First-principles data

When As2Ga5InN4 (space group P1) is calculated with DFT-r2SCAN, the lowest optical-branch frequency at the BZ center (negative for an imaginary mode) is 84.32 1/cm.
We ran DFT-r2SCAN on Al6O12Te (space group R-3) and found that its lowest optical-branch frequency at the BZ center (negative for an imaginary mode) is 238.5 1/cm.
We ran vdW-DF3-opt1 on BaMgO2 (space group P3121) and found that its lowest optical-branch frequency at the BZ center (negative for an imaginary mode) is 84.21 1/cm.
When B20 NiSi (under biaxial strain of -1% in the (001) plane) is calculated with MACE-MPA-0 (machine-learned potential), the lowest optical-branch frequency at the BZ center (negative for an imaginary mode) is 134.5 1/cm.
When MoPtAl2 (space group P4/mmm) is calculated with HISS (remark: doubtful: differences from other cells or methods may come from unequal k-meshes, smearings or other settings), the lowest optical-branch frequency at the BZ center (negative for an imaginary mode) is 109.0 1/cm.
When MoSe8TiW2 (space group Pmm2) (+2.25% [010]/[100] shear strain) is calculated with rVV10, the lowest optical-branch frequency at the BZ center (negative for an imaginary mode) is 19.53 1/cm.
We ran DFT-r2SCAN on B20 GeMn (at 5 GPa) and found that its lowest optical-branch frequency at the BZ center (negative for an imaginary mode) is 127.6 1/cm.
We ran PET-OMat-S (machine-learned potential) on Ag2InSb2Sn (space group R3m) and found that its lowest optical-branch frequency at the BZ center (negative for an imaginary mode) is 25.94 1/cm.
When ordered Si2.5Ge0.5C2 (space group I-4m2) is calculated with PET-MAD-S 1.6 (machine-learned potential), the lowest optical-branch frequency at the BZ center (negative for an imaginary mode) is 114.9 1/cm.
When Cl5Fr2OW (space group I4mm) (at 2 GPa) is calculated with PET-MAD-S 1.6 (machine-learned potential), the lowest optical-branch frequency at the BZ center (negative for an imaginary mode) is 12.74 1/cm.
We ran DFT-HSE06 on Al3As3GaSb (space group P3m1) (under biaxial strain of +1.2% in the (0001) plane) and found that its lowest optical-branch frequency at the BZ center (negative for an imaginary mode) is 47.93 1/cm.
We ran Tersoff (force field) on 4H-Ge (space group P63/mmc) (+4.5% shear strain between [0001] and [11-20]) and found that its lowest optical-branch frequency at the BZ center (negative for an imaginary mode) is 73.11 1/cm.
When Fe2LaPSi (space group I4mm) is calculated with DFT-PBEsol, the lowest optical-branch frequency at the BZ center (negative for an imaginary mode) is 151.6 1/cm.
We ran DFT-r2SCAN on FeCo2Ga3 (space group P4/mmm) (remark: doubtful: it relaxed to a cell whose proportions differ from the given one's by over 8%) and found that its lowest optical-branch frequency at the BZ center (negative for an imaginary mode) is 107.9 1/cm.
When ordered MgS0.5Te0.5 (space group P3m1) is calculated with DFT-r2SCAN, the lowest optical-branch frequency at the BZ center (negative for an imaginary mode) is 26.56 1/cm.
When Pd4Ru2Sc3Zr3 (space group I4/mmm) (under biaxial strain of -0.8% in the (110) plane) is calculated with DFT-r2SCAN, the lowest optical-branch frequency at the BZ center (negative for an imaginary mode) is 69.37 1/cm.